First-principles data

When a ZrTe(10-11) (P-6m2) contact to InSe(0001) (P63/mmc), coincidence cell 2 is calculated with r²SCAN+rVV10 with HSE06 band edges (remark: this method failed a lab check: a barrier's change between two metals on one substrate), the electron injection barrier is 0.461 eV and the hole injection barrier is 0.661 eV.

When trigonal Na2PtTeO6 (P-31c, trigonal) is calculated with hybrid DFT (HSE06), the calculated minimum direct band gap is 4.00 eV, the calculated fundamental gap including spin–orbit effects is 3.90 eV and the calculated lowest direct bandgap including spin-orbit interaction is 3.90 eV.

When KLaSSe (R3m) is calculated with MACE-MPA-0 (machine-learned potential), the Voigt–Reuss–Hill shear modulus is 19.37 GPa, the VRH-averaged elastic modulus E is 48.26 GPa, the elastic stiffness coefficient c11 is 68.20 GPa, the elastic stiffness coefficient c12 is 19.57 GPa, the elastic stiffness coefficient c13 is 16.85 GPa and the elastic stiffness coefficient c33 is 47.17 GPa.

When Na2PuS3 (C2/m) is calculated with DFT (r2SCAN), the CBM effective mass is 11.00 m_e.